ErMoO4Cl (C2/m, #12), Zr(Er) by r2SCAN with HSE06 band edges (remark: further charges may be stable) → no-phonon line energy for hole trapping by the defect in charge state 0 2.33 eV, Franck-Condon shift dFC for capture of a hole by a center of charge 0 1.21 eV, average phonon energy for hole capture in charge state 0 66 meV, Huang–Rhys factor S (lower bound, hole capture, q = 0) 18.4, classical barrier for nonradiative hole capture in charge state 0 0.26 eV, luminescence peak if a centre of charge 0 captures a hole radiatively 1.12 eV
Sr3SbBO3 (P63/mmc, #194), V(Sr), Wyckoff position 2b at (0, 0, 0.25) by r2SCAN with HSE06 band edges (remark: further charges may be stable) → zero-phonon energy for electron capture at a centre of charge -1 2.11 eV, reorganization energy for electron capture by the q = -1 defect 0.41 eV, average phonon energy for electron capture in charge state -1 39 meV, lower bound on the Huang–Rhys factor S for electron capture in charge state -1 10.4, classical activation energy for non-radiative electron capture by a centre of charge -1 1.79 eV, free-to-bound emission peak (radiative electron capture, initial q = -1) 1.70 eV
In2(CN2)3 (R-3c), Cr on In's site by r2SCAN with HSE06 band edges (remark: further charges may be stable) → zero-phonon energy for electron capture at a centre of charge +1 2.76 eV, reorganization energy for electron capture by the q = +1 defect 0.51 eV, average phonon energy for electron capture in charge state +1 90 meV, lower bound on the Huang–Rhys factor S for electron capture in charge state +1 5.7, free-to-bound emission peak (radiative electron capture, initial q = +1) 2.24 eV
monoclinic hafnium dioxide, Y(Hf) by r2SCAN with HSE06 band edges → zero-phonon energy for electron capture at a centre of charge 0 4.93 eV, average phonon energy for electron capture in charge state 0 49 meV, lower bound on the Huang–Rhys factor S for electron capture in charge state 0 21.7, classical activation energy for non-radiative electron capture by a centre of charge 0 3.47 eV, free-to-bound emission peak (radiative electron capture, initial q = 0) 3.86 eV